{"compound": "CoTe2O5", "space_group": "Pnma", "method": "r2SCAN+U", "field gradient Vzz (Co) [×10²¹ V/m²]": 8.94, "field gradient's asymmetry (Co)": 0.37, "quadrupole coupling size (Co) [MHz]": 90.8, "highest NQR line (Co) [MHz]": 19.2}
{"compound": "Cu2CdSiSe3S", "space_group": "Cm", "system": "Se on S's site, in the growth that favours it most", "method": "r2SCAN with HSE06 band edges", "formation energy with Fermi level in mid gap [eV]": -0.07}
{"compound": "Sc4Se3S", "space_group": "Pm-3m", "system": "(100) surface", "method": "DFT (r2SCAN)", "surface energy [J/m2]": 0.45}
{"compound": "Mg5Zn2Al", "space_group": "P63/mmc", "method": "DFT (r2SCAN)", "colour CIELAB (L*)": 92, "colour CIELAB (a*)": -1, "colour CIELAB (b*)": -1, "colour CIELAB (C*)": 1}
{"compound": "KAgLa2Br8", "space_group": "P2/m", "method": "r2SCAN+rVV10", "field gradient Vzz (La) [×10²¹ V/m²]": 8.37, "field gradient's asymmetry (La)": 0.91, "quadrupole coupling size (La) [MHz]": 41.7, "highest NQR line (La) [MHz]": 8.15}
{"compound": "HfPtCuIn", "space_group": "F-43m", "method": "DFT (r2SCAN)", "bulk modulus [GPa]": 163}
{"compound": "Hf3Mo2Ga3", "space_group": "P63/mcm", "method": "DFT (r2SCAN)", "reflectance (450 nm) [%]": 52, "reflectance (550 nm) [%]": 53, "reflectance (633 nm) [%]": 55, "reflectance (650 nm) [%]": 55}
{"compound": "K2LaNpS4", "space_group": "P2/m", "method": "r2SCAN+rVV10 shifted to the HSE06 gap", "refractive index at long wavelengths": 2.20, "electronic permittivity": 4.84, "refractive index at 589 nm": 2.43, "birefringence at long wavelengths": 0.230, "birefringence at 589 nm": 0.467, "onset of direct absorption at 1 per μm [eV]": 2.25}
{"compound": "Cs2ZrF6", "space_group": "P-3m1", "system": "aluminum-on-zirconium substitution, growth conditions giving the lowest defect formation energy", "method": "r2SCAN with HSE06 band edges", "remark": "further charges may be stable", "formation energy with Fermi level in mid gap [eV]": -0.72}
{"compound": "Sn3GeTe4", "space_group": "R3m", "system": "(11-20) surface, ending in half a plane of Sn2Te2 over SnGeTe2, from the bulk band edges", "method": "hybrid DFT (HSE06)", "surface ionization energy [eV]": 4.12}
{"compound": "Pd3Ag4Au2", "space_group": "C2/m", "method": "DFT (r2SCAN)", "energy of formation [eV/atom]": -0.10}
{"compound": "NbMo3Se7Te", "space_group": "P3m1", "system": "under biaxial strain of -2% in the (0001) plane", "method": "GFN1-xTB (tight binding)", "calculated band gap [eV]": 0.00}
{"compound": "Sr3Ni7N4", "space_group": "Immm", "method": "DFT (r2SCAN)", "energy of formation [eV/atom]": -0.38}
{"compound": "Y2TeSe2", "space_group": "Immm", "system": "Te vacancy", "method": "hybrid DFT (HSE06)", "remark": "further charges may be stable", "transition level above valence band (+2/+1) [eV]": 1.67, "transition level below conduction band (+2/+1) [eV]": 0.47}
{"compound": "C15 TiCo2", "space_group": "Fd-3m", "system": "+3% (110) biaxial strain, out-of-plane dimension fixed", "method": "hybrid DFT (HSE06)", "calculated band gap [eV]": 0.00}
{"compound": "ordered MgIn0.5Ga0.5", "space_group": "P4/mmm", "system": "neutral vacant gallium site, 32-atom supercell", "method": "DFT (LDA)", "density of states within about 0.4 eV of the Fermi level [states/eV per atom]": 0.402}
{"compound": "cubic CdMn7O12", "method": "hybrid DFT (HSE06)", "calculated band gap [eV]": 0.00}
{"compound": "ThCoGe", "space_group": "Cmcm", "method": "DFT (r2SCAN)", "field gradient Vzz (Th) [×10²¹ V/m²]": -17.8, "field gradient's asymmetry (Th)": 0.32, "quadrupole coupling size (Th) [MHz]": 1337, "highest NQR line (Th) [MHz]": 393, "field gradient Vzz (Co) [×10²¹ V/m²]": 6.91, "field gradient's asymmetry (Co)": 0.14}
{"compound": "Ba2PtNiO6", "space_group": "Fm-3m", "method": "MACE-MPA-0 (machine-learned potential)", "bulk modulus [GPa]": 114}
{"compound": "InRuO4", "space_group": "P21/c", "system": "T = 300 K", "method": "DFT (r2SCAN)", "frequency below which heat is carried (50%) [cm-1]": 70, "frequency below which heat is carried (90%) [cm-1]": 194}
{"compound": "Ca2AuGa", "space_group": "Amm2", "method": "DFT (r2SCAN)", "volume [Å³/atom]": 25.7}
{"compound": "Mg8Au2Ga", "space_group": "C2/m", "method": "DFT (r2SCAN)", "permittivity at 633 nm (ε1)": -23, "permittivity at 633 nm (ε2)": 22}
{"compound": "Mn3Pt7", "space_group": "C2/m", "method": "DFT (r2SCAN)", "remark": "metallic, and in good metals electrons carry most of the heat", "bulk over shear modulus": 2.49, "longitudinal sound speed [km/s]": 4.37, "transverse sound speed [km/s]": 2.23, "mean sound speed [km/s]": 2.50, "Debye temperature [K]": 302, "minimum lattice thermal conductivity [W/(m K)]": 0.81}
{"compound": "CrSnRuO6", "space_group": "P42nm", "method": "r2SCAN+U", "site moments (Cr) [μB]": 2.32, "site moments (Ru) [μB]": -1.50}
{"compound": "Hf2V3Co", "space_group": "R-3m", "method": "DFT (r2SCAN)", "resistivity rise at 300 K [% per K]": 0.38, "resistivity at 77 K [μΩ cm]": 4.5, "resistivity of 8nm wire along best of three axes at 300 K [μΩ cm]": 45, "current weighted mean free path at 300 K [nm]": 7.9, "Drude lifetime at 300 K [fs]": 19, "electronic thermal conductivity by Wiedemann Franz at 300 K [W/(m K)]": 21}
{"compound": "w-AlN", "system": "pair made of a zirconium-on-aluminum substitution and a vacant nitrogen site", "method": "hybrid DFT (HSE06)", "binding energy (positive if they attract) (Zr_Al(+1) + v_N(+2) → Zr_Al–v_N(+3)) [eV]": -0.68, "binding energy (positive if they attract) (Zr_Al(+1) + v_N(+1) → Zr_Al–v_N(+2)) [eV]": -0.29, "binding energy (positive if they attract) (Zr_Al(+1) + v_N(0) → Zr_Al–v_N(+1)) [eV]": 1.26, "binding energy (positive if they attract) (Zr_Al(0) + v_N(0) → Zr_Al–v_N(0)) [eV]": 2.57, "binding energy (positive if they attract) (Zr_Al(0) + v_N(-1) → Zr_Al–v_N(-1)) [eV]": 3.14, "binding energy (positive if they attract) (Zr_Al(-1) + v_N(-1) → Zr_Al–v_N(-2)) [eV]": 3.55}
{"compound": "Rb2InBiI6", "space_group": "R3", "system": "at 4 GPa", "method": "DSH", "calculated band gap [eV]": 1.85}
{"compound": "Mn5NiCo6", "space_group": "Cmmm", "method": "DFT (r2SCAN)", "volume [Å³/atom]": 11.7}
{"compound": "KLiHgF6", "space_group": "P312", "method": "AM05", "density of states within about 0.2 eV of the Fermi level [states/eV per atom]": 1.132}
{"compound": "In2Al5As4P3", "space_group": "R3m", "system": "under biaxial strain of -1% in the (0001) plane", "method": "DFT (r2SCAN)", "volume [Å³/atom]": 23.0}
{"compound": "Sr2IrNbO6", "space_group": "C2/m", "method": "r2SCAN shifted to the HSE06 gap", "onset of direct absorption at 1 per μm [eV]": 3.12, "calculated onset above band gap [eV]": 0.39, "onset of direct absorption at 10 per μm [eV]": 3.61, "direct absorption at 589 nm [per μm]": 0.00, "efficiency of an ideal solar cell 0.5 μm thick by direct absorption [%]": 3.6}
{"compound": "NiIrO4", "space_group": "I41md", "method": "DFT (r2SCAN)", "volume [Å³/atom]": 9.9}